Computed values

With r2SCAN, we obtain for chalcopyrite BeGeP₂ (for T = 300 K) a phonon frequency below which 50% of the heat is carried of 76 cm^-1 and a phonon frequency below which 90% of the heat is carried of 136 cm^-1.
With r2SCAN+rVV10, we obtain for MnNb₂S₆ [C2/m, #12] (for T = 300 K) a phonon frequency below which 50% of the heat is carried of 60 cm^-1 and a phonon frequency below which 90% of the heat is carried of 156 cm^-1.
Calculations on B₂Mg₃O₈Pt [C2/m, #12] (for T = 600 K) with r2SCAN yield a phonon frequency below which 50% of the heat is carried of 115 cm^-1 and a phonon frequency below which 90% of the heat is carried of 258 cm^-1.
Calculations on BaCa₄Te₅ [C2/m, #12] (for T = 300 K) with r2SCAN+rVV10 yield a phonon frequency below which 50% of the heat is carried of 41 cm^-1 and a phonon frequency below which 90% of the heat is carried of 84 cm^-1.
With r2SCAN, we obtain for D019 MoRh₃ [P6₃/mmc, #194] (for T = 300 K) a phonon frequency below which 50% of the heat is carried of 144 cm^-1 and a phonon frequency below which 90% of the heat is carried of 195 cm^-1.
Calculations on SrGa2P2 [P63/mmc] (at 600 K) with r2SCAN yield a phonon frequency below which 50% of the heat is carried of 72 cm^-1 and a phonon frequency below which 90% of the heat is carried of 138 cm^-1.
Calculations on Al₂Ca₃O₁₈Se₆ [R3̄c, #167] (for T = 300 K) with r2SCAN yield a phonon frequency below which 50% of the heat is carried of 51 cm^-1 and a phonon frequency below which 90% of the heat is carried of 97 cm^-1.
Calculations on fluoborite (BF₃Mg₃O₃) (for T = 300 K) with r2SCAN yield a phonon frequency below which 50% of the heat is carried of 127 cm^-1 and a phonon frequency below which 90% of the heat is carried of 301 cm^-1.
With r2SCAN, we obtain for AuRhS₂ [C2/c, #15] (for T = 300 K) a phonon frequency below which 50% of the heat is carried of 77 cm^-1 and a phonon frequency below which 90% of the heat is carried of 176 cm^-1.
With r2SCAN, we obtain for Na4Li5(BO3)3 [C2/c] (at 300 K) a phonon frequency below which 50% of the heat is carried of 66 cm^-1 and a phonon frequency below which 90% of the heat is carried of 213 cm^-1.
With r2SCAN, we obtain for FSTb [P4/nmm, #129] (for T = 300 K) a phonon frequency below which 50% of the heat is carried of 67 cm^-1 and a phonon frequency below which 90% of the heat is carried of 210 cm^-1.
Calculations on lithium nitridoferrate(II) [P1̄, #2] (for T = 300 K) with r2SCAN yield a phonon frequency below which 50% of the heat is carried of 70 cm^-1 and a phonon frequency below which 90% of the heat is carried of 171 cm^-1.
With r2SCAN, we obtain for Cr₄CuS₈Zn [F4̄3m, #216] (for T = 600 K) a phonon frequency below which 50% of the heat is carried of 51 cm^-1 and a phonon frequency below which 90% of the heat is carried of 137 cm^-1.
With r2SCAN, we obtain for ferroelectric RDP (for T = 300 K) a phonon frequency below which 50% of the heat is carried of 45 cm^-1 and a phonon frequency below which 90% of the heat is carried of 207 cm^-1.
With r2SCAN+rVV10, we obtain for RhS₄Sb [C2/m, #12] (for T = 300 K) a phonon frequency below which 50% of the heat is carried of 69 cm^-1 and a phonon frequency below which 90% of the heat is carried of 143 cm^-1.
Calculations on NOPTh₂ [P3m1, #156] (for T = 300 K) with r2SCAN yield a phonon frequency below which 50% of the heat is carried of 60 cm^-1 and a phonon frequency below which 90% of the heat is carried of 116 cm^-1.
With r2SCAN, we obtain for AlCe₃S₇V [P6₃, #173] (for T = 300 K) a phonon frequency below which 50% of the heat is carried of 38 cm^-1 and a phonon frequency below which 90% of the heat is carried of 123 cm^-1.
With r2SCAN, we obtain for Ga₄O₈Ti [C2/m, #12] (for T = 600 K) a phonon frequency below which 50% of the heat is carried of 94 cm^-1 and a phonon frequency below which 90% of the heat is carried of 252 cm^-1.
With r2SCAN+rVV10, we obtain for Ba4SiAs4 [P-43n] (at 300 K) a phonon frequency below which 50% of the heat is carried of 23 cm^-1 and a phonon frequency below which 90% of the heat is carried of 48 cm^-1.
With r2SCAN, we obtain for AuFO [R3̄, #148] (for T = 600 K) a phonon frequency below which 50% of the heat is carried of 22 cm^-1 and a phonon frequency below which 90% of the heat is carried of 62 cm^-1.
Calculations on vanadium(III) oxide [P1̄, #2] (for T = 600 K) with r2SCAN+U yield a phonon frequency below which 50% of the heat is carried of 101 cm^-1 and a phonon frequency below which 90% of the heat is carried of 292 cm^-1.
Calculations on SrZn(SeO4)2 [R-3] (at 300 K) with r2SCAN yield a phonon frequency below which 50% of the heat is carried of 53 cm^-1 and a phonon frequency below which 90% of the heat is carried of 201 cm^-1.
Calculations on Ba₂S₅ScY [Cmc2₁, #36] (for T = 300 K) with r2SCAN+rVV10 yield a phonon frequency below which 50% of the heat is carried of 41 cm^-1 and a phonon frequency below which 90% of the heat is carried of 162 cm^-1.
Calculations on CrNO [C2/m, #12] (for T = 600 K) with r2SCAN yield a phonon frequency below which 50% of the heat is carried of 159 cm^-1 and a phonon frequency below which 90% of the heat is carried of 321 cm^-1.